With SOGGA, we obtain for the (110) facet of ScPtNiSn [F4̄3m] (slab thickness = 4.5 Å) (remark: doubtful: it includes the strain energy of another functional's geometry) a surface energy of 1.36 J/m².
Calculations on the (101) facet of CaYNiGa₃ [Cm] (non-spin-polarized) with r2SCAN yield a surface energy of 0.95 J/m².
With r²SCAN+U, we obtain for the (110) facet of olivine FePO₄ [Pnma] (half a plane of O termination above Fe, half a plane of O and P) a surface energy of 0.96 J/m².
With r2SCAN, we obtain for the (101̄1) facet of Co₄AlSi₃ [R3] a surface energy of 2.09 J/m².
With HSE03, we obtain for the (100) facet of TaGa₂Al [I4/mmm] (slab thickness = 3.8 Å) (remark: doubtful: it includes the strain energy of another functional's geometry) a surface energy of 1.84 J/m².
Calculations on the (001) facet of stannite Cu₂HgSnTe₄ with r2SCAN yield a surface energy of 0.29 J/m².
With r2SCAN, we obtain for the (302) surface of CaSc2O4 [Pnma] a surface energy of 1.41 J/m².
Calculations on the (213̄0) facet of Ti₆Sn₂N [P3̄m1] with r2SCAN yield a surface energy of 1.76 J/m².